Simulation summary

band alignment in G0W0 (on r2SCAN's bands) run on orthorhombic Mg2GeO4 (#74), (0 1 0) facet finished: E_vac − E_VBM at the G0W0 level = 8.42 eV, depth of the G0W0 quasiparticle conduction band edge below the vacuum level = 2.03 eV